- Mg2NbN3 (magnesium niobium nitride) [P21/c, no. 14]: r²SCAN, harmonic, at constant volume C_V(298 K) from r2SCAN harmonic phonons 109.2 J/(mol K)
- monazite-type CaSO4: r²SCAN+rVV10, harmonic, at constant volume C_V(298 K) from r2SCAN harmonic phonons 97.8 J/(mol K) [measured: CaSO4 (Cmcm): heat capacity 99.75 J/(mol K) (298 K)]
- Y3InS2 (yttrium indium sulfide) [P63/mmc, no. 194], element: In, at: M: r²SCAN, harmonic, at constant volume C_V(298 K) from r2SCAN harmonic phonons 139.8 J/(mol K)
- MgInGaTe4 (magnesium indium gallium telluride) [I-4, no. 82]: r²SCAN, harmonic, at constant volume C_V(298 K) from r2SCAN harmonic phonons 168.0 J/(mol K)
- BP [P63mc, no. 186]: r²SCAN, harmonic, at constant volume C_V(298 K) from r2SCAN harmonic phonons 28.8 J/(mol K) [measured: BP (F-43m): heat capacity 29.6 J/(mol K) (300 K)]
- BaCa9Ir20 [P-3m1]: r²SCAN, harmonic, at constant volume C_V(298 K) from r2SCAN harmonic phonons 714 J/(mol K)
- CsAuTe (cesium gold telluride) [Pmma, no. 51]: r²SCAN, harmonic, at constant volume C_V(298 K) from r2SCAN harmonic phonons 73.8 J/(mol K)
- PtCr2O8 (platinum chromium oxide) [C2/m, no. 12]: r²SCAN+rVV10, harmonic, at constant volume C_V(298 K) from r2SCAN harmonic phonons 190 J/(mol K)
- Ta-Ni-Cu compound TaNi5Cu2 [I4/mmm, no. 139]: r²SCAN, harmonic, at constant volume C_V(298 K) from r2SCAN harmonic phonons 185.6 J/(mol K)
- Ac-Au compound AcAu5 [P6/mmm, no. 191]: r²SCAN, harmonic, at constant volume C_V(298 K) from r2SCAN harmonic phonons 147.6 J/(mol K)
- CrMnB3 (chromium manganese boride) [Cmcm, no. 63]: r²SCAN, harmonic, at constant volume C_V(298 K) from r2SCAN harmonic phonons 80.5 J/(mol K)
- Ir2Ge5 (iridium germanide) [C2/c, no. 15]: r²SCAN, harmonic, at constant volume C_V(298 K) from r2SCAN harmonic phonons 165.9 J/(mol K)